DFT results

With PBEsol, we obtain for MgZrSb2 (R-3m) a unit cell volume (hexagonal axes) of 297.9 Å³, a number of formula units Z of 3 and a volume per atom of 24.83 Å³.
Calculations on Cu2InGaSe4 (I-4) with PBEsol yield a unit cell volume of 366.3 Å³ and a number of formula units Z of 2.
Calculations on Sn3GeO8 (P2) with r2SCAN yield a cell volume V of 134.3 Å³ and a number of formula units Z of 1.
With r2SCAN+D3(BJ), we obtain for Rb3KH4 (Pm-3m) a unit cell volume of 202.6 Å³ and a number of formula units Z of 1.
With HISS+SOC, we obtain for NaAlHfPbO6 (R3) a unit cell volume (hexagonal axes) of 348.1 Å³ and a number of formula units Z of 3.
With r2SCAN, we obtain for Y5ZrNbO12 (P1) a unit cell volume (19 atoms) of 251.6 Å³.
Calculations on Ba5AuZn4 (P4/mmm) with PBEsol yield a unit cell volume (10 atoms) of 313.1 Å³.
Calculations on V3AlN (Cmcm) with r2SCAN yield a unit cell volume of 238.4 Å³ and a number of atoms in the cell of 20.
With PBE, we obtain for Sc2TiCo2 (I4/mmm) a unit cell volume (Z = 2) of 165.7 Å³.
Calculations on KGaH2 (Cmcm) with PET-OMat-S (machine-learned potential) yield a conventional cell volume (Z = 4) of 299.2 Å³.
With PBEsol, we obtain for TiPdRhGa (I-4m2) a cell volume of 113.1 Å³ and a number of formula units Z of 2.
With PBEsol, we obtain for Li3Ti3Ir3SnSi2 (Imm2) a cell volume (24 atoms) of 329.9 Å³.